{"compound": "Ru2MgSc", "space_group": "Fm-3m, cubic", "method": "DFT (r2SCAN)", "ΔEf [eV/atom]": -0.15}
{"compound": "InGaP2", "space_group": "P3m1", "method": "DFT-PBEsol", "ΔEf [eV/atom]": -0.26}
{"compound": "Sn2CuAg", "space_group": "P3m1, trigonal", "method": "DFT-PBEsol", "ΔEf [eV/atom]": 0.15}
{"compound": "CsV2O5", "space_group": "P4/nmm", "method": "r2SCAN+U", "ΔEf [eV/atom]": -2.46}
{"compound": "CaMg2Sb2", "space_group": "P-3m1", "method": "rev-vdW-DF2", "ΔEf [eV/atom]": -0.76}
{"compound": "AuSrGeH", "space_group": "P3m1, trigonal", "method": "DFT (r2SCAN)", "ΔEf [eV/atom]": -0.59}
{"compound": "BeLu2O4", "space_group": "Pnma, orthorhombic", "method": "DFT (r2SCAN)", "ΔEf [eV/atom]": -3.54}
{"compound": "B3O4Cl", "space_group": "Cmc2_1, orthorhombic", "method": "DFT (r2SCAN)", "ΔEf [eV/atom]": -2.29}
{"compound": "W3In", "space_group": "Fm-3m, cubic", "method": "rSCAN", "remark": "doubtful: it includes the strain energy of another functional's geometry", "ΔEf [eV/atom]": 0.56}
{"compound": "PdRhCaGe2", "space_group": "I-4m2, tetragonal", "method": "DFT (r2SCAN)", "ΔEf [eV/atom]": -0.77}
{"compound": "Ga3PSb2", "space_group": "C222_1, orthorhombic", "method": "DFT (LDA)", "ΔEf [eV/atom]": -0.21}
{"compound": "MgGeF6", "space_group": "Pna21", "method": "DFT (r2SCAN)", "ΔEf [eV/atom]": -3.11}
{"compound": "HgAu2S2", "space_group": "C2/c", "method": "r2SCAN+rVV10", "ΔEf [eV/atom]": -0.07}
{"compound": "ordered aeschynite-type WFeYO6", "method": "r2SCAN+U", "ΔEf [eV/atom]": -2.64}
{"compound": "TiAsTe", "space_group": "Immm", "method": "DFT-PBE", "ΔEf [eV/atom]": -0.69}
{"compound": "CuCa2O2F2", "space_group": "I4/mmm, tetragonal", "method": "r2SCANh", "ΔEf [eV/atom]": -2.98}